HfTi₂V₂N₅ (#166) | GGA-PBEsol | conventional cell volume (hexagonal axes, Z = 3) 281.6 Å³
Ti5Pd6Al (Immm) | r²SCAN | unit cell volume (24 atoms) 367.2 Å³
NiRu (#25) | PET-OMat-S (machine-learned potential) | cell volume V 74.12 Å³ | number of formula units Z 3
ZrPt9Sn2 (P4/mmm) | r²SCAN | conventional cell volume (Z = 1) 195.6 Å³ | volume per atom 16.30 Å³
Cu₂SnS₃ (#44) | HSE | volume of the unit cell (12 atoms) 244.0 Å³
Li₂MgHfZrN₄ (#156) | r²SCAN | cell volume 101.1 Å³ | number of formula units Z 1
Ta₃₇As₅Se₁₂ (#99) | r2SCAN+rVV10 | conventional cell volume 981.7 Å³ | number of atoms in the cell 54
Au₈In₃Ga₂ (#12) | r²SCAN | unit cell volume (Z = 2) 519.2 Å³ | volume per atom 19.97 Å³
CdSe₂O₅ (#15) | r2SCAN+rVV10 | unit cell volume 468.8 Å³ | number of atoms in the cell 32
antifluorite Li2S (Fm-3m) | GGA-PBE | volume of the conventional unit cell (12 atoms) 185.3 Å³
Ga2CS (I-42d) | GGA-PBEsol | unit cell volume (16 atoms) 250.4 Å³ | volume per atom 15.65 Å³
CaMgSb (I4/mmm) | r2SCAN+rVV10 | unit cell volume (Z = 4) 316.9 Å³